Calculations on NaPr2RuO6 (sodium praseodymium ruthenium oxide) (P2_1/c, No. 14) with r2SCAN yield a unit cell volume of 261.2 Å³ and a number of atoms in the cell of 20.
Calculations on In3Al2Sb5 (indium aluminum antimonide) (I-4m2, No. 119) with rev-vdW-DF2 yield a unit cell volume of 665.0 Å³, a number of atoms in the cell of 20 and a volume per atom of 33.25 Å³.
Calculations on Zr2AuB2 (Cmmm) with PET-OMAD-S (machine-learned potential) yield a unit cell volume (10 atoms) of 138.8 Å³ and a volume per atom of 13.88 Å³.
Calculations on SnGe4Pb (I-4m2) with r2SCAN yield a unit cell volume (12 atoms) of 332.8 Å³ and a volume per atom of 27.74 Å³.
With PET-OMAD-S (machine-learned potential), we obtain for Hf3TiO8 (I-42m) a unit cell volume of 256.4 Å³, a number of formula units Z of 2 and a volume per atom of 10.68 Å³.
Calculations on In3Al2P3As2 (R3m, No. 160) with PET-MAD-S 1.6 (machine-learned potential) yield a unit cell volume (hexagonal axes) of 737.2 Å³ and a number of atoms in the cell of 30.
Calculations on KNaSn2Br6 (R3) with r2SCAN yield a unit cell volume (hexagonal axes, 30 atoms) of 1107 Å³.
With r2SCAN, we obtain for Ac2NiFeO6 (actinium nickel iron oxide) (Fm-3m, No. 225) a unit cell volume of 486.4 Å³ and a number of atoms in the cell of 40.